* rhombohedral SnPbAg2Cl6 (space group R3): r²SCAN+rVV10 distance to the convex hull 47 meV/atom, cohesive energy (E_coh) 3.10 eV/atom, density ρ 4.68 g/cm^3, E_form (SOC) -0.991 eV/atom
* C3H7NO2 (space group P212121): r²SCAN+rVV10 distance to the convex hull 116 meV/atom, cohesive energy (E_coh) 4.34 eV/atom, density ρ 1.42 g/cm^3
* monoclinic PbCu4Se4O12Br2 (space group C2/c): r²SCAN+U distance to the convex hull 0.0 meV/atom, density ρ 5.01 g/cm^3, E_form (SOC) -0.896 eV/atom
* orthorhombic NiCa2C4 (space group Ibam): r²SCAN distance to the convex hull 111 meV/atom, cohesive energy (E_coh) 5.76 eV/atom, density ρ 3.16 g/cm^3
* LaGdZn2Sb2O2 (space group P4mm): r²SCAN distance to the convex hull 6 meV/atom, cohesive energy (E_coh) 4.59 eV/atom, density ρ 7.05 g/cm^3, E_form (SOC) -1.885 eV/atom
* Ba6La2Co4O15 (space group Cc): r²SCAN+U distance to the convex hull 0.0 meV/atom, density ρ 6.07 g/cm^3
* monoclinic C13H11BrO2 (space group P21): r²SCAN+rVV10 distance to the convex hull 214 meV/atom, cohesive energy (E_coh) 5.06 eV/atom, density ρ 1.79 g/cm^3
* monoclinic YTl3Sb2Se6 (space group C2/m): r²SCAN+rVV10 distance to the convex hull 5 meV/atom, cohesive energy (E_coh) 3.56 eV/atom, density ρ 6.92 g/cm^3, E_form (SOC) -0.752 eV/atom
* rhombohedral Ag6SrF8 (space group R-3): r²SCAN distance to the convex hull 58 meV/atom, cohesive energy (E_coh) 3.45 eV/atom, density ρ 6.28 g/cm^3
* monoclinic C6H16Cl6HfN2S2 (space group P21/c): r²SCAN+rVV10 distance to the convex hull 133 meV/atom, cohesive energy (E_coh) 4.00 eV/atom, density ρ 2.20 g/cm^3, E_form (SOC) -0.552 eV/atom
* double perovskite ReFeCa2O6: r²SCAN+U distance to the convex hull 0.0 meV/atom, density ρ 5.96 g/cm^3, E_form (SOC) -2.482 eV/atom
* Bi6TcO12 (space group P-1): r²SCAN distance to the convex hull 37 meV/atom, cohesive energy (E_coh) 4.18 eV/atom, density ρ 8.85 g/cm^3, E_form (SOC) -1.190 eV/atom
* Fr2Ag2TiSe4 (space group C222): r²SCAN+rVV10 distance to the convex hull 0.0 meV/atom, density ρ 6.12 g/cm^3, E_form (SOC) -1.079 eV/atom
* orthorhombic NaAl(CO3)(OH)2 (space group Imma): r²SCAN distance to the convex hull 0.0 meV/atom, cohesive energy (E_coh) 5.09 eV/atom, density ρ 2.45 g/cm^3; vs measured: density 2.44 g/cm³ (dawsonite, specific gravity)
* C19H18O (space group C2): r²SCAN+rVV10 distance to the convex hull 167 meV/atom, cohesive energy (E_coh) 5.09 eV/atom, density ρ 1.31 g/cm^3
* monoclinic CrLaO4Cl (space group C2/m): r²SCAN distance to the convex hull 0.0 meV/atom, cohesive energy (E_coh) 5.44 eV/atom, density ρ 3.79 g/cm^3